Calculated properties

DFT-r2SCAN predicts that a dilute As solute in Hf2TiC3 in P-3m1 has a ΔH_sol(As on C site) of 0.55 eV, a solution energy of As on the C site at saturation of 1.68 eV and a misfit volume of substitutional arsenic on the carbon sublattice of 13.4 Å^3.